{"compound": "K2NiF4-type RuBa₂O₄", "method": "r2SCAN", "Drude plasma frequency [eV]": 2.42, "Fermi velocity vF (rms) [×10⁵ m/s]": 3.51, "ρλ [×10⁻¹⁶ Ω m²]": 31.7, "smallest principal plasma frequency [eV]": 0.55, "max. plasma freq. [eV]": 2.94, "ρλ product along the best axis [×10⁻¹⁶ Ω m²]": 21.8}
{"compound": "monoclinic Cd₃Se₂S(0 0 1) surface", "space_group": "Cc", "system": "outermost layer 2 Cd, subsurface Se₂S and, on the other side, outermost layer Cd, subsurface Se₂S", "method": "r2SCAN+rVV10", "avg. surface energy γs [J m-2]": 0.79, "mean direction-averaged surface stress (tensile positive) [N/m]": 0.5}